Calculated properties

Li2Al2CO2 (R-3m) by DFT (r2SCAN) => total spin moment per formula unit 0.00 μB
zirconium tetrafluoride (No. 14) by DFT (r2SCAN) => total magnetic moment per formula unit 0.00 μB
Ga₂Mn₂Ge (No. 164) by hybrid DFT (HSE06) (remark: another spin order may be lower) => net magnetic moment 5.60 μB per formula unit
Mn₃Cu₃Te₈ (No. 166) by DFT (r2SCAN) => net magnetic moment 10.15 μB per formula unit
MnFe4Pt3 (Pmm2) by DFT (PBEsol) (remark: not the ground state; doubtful) => magnetic moment 7.74 μB per formula unit
VBiSi₂S₂ (No. 99) by DFT (PBEsol) (remark: another spin order may be lower) => net magnetic moment 0.80 μB per formula unit
VFeCoSi (F-43m) by r2SCAN-L => net magnetic moment 1.98 μB/formula unit
sodium hydroxide (No. 36) by DFT (r2SCAN) => total magnetic moment 0.00 μB/formula unit
GeP (Fm-3m) by DFT (PBEsol) => net moment 0.00 μB/formula unit
Ga₃Ba₇ (No. 186) by r2SCAN+rVV10 => total spin moment 2.83 μB per formula unit
Cd₂MgO₃ (No. 164) by DFT (r2SCAN) => total magnetic moment per formula unit 0.00 μB
Al2MnWO8 (Cmmm) by AM05 (remark: other calculations of this phase find no net moment) => net magnetic moment 3.0 μB per formula unit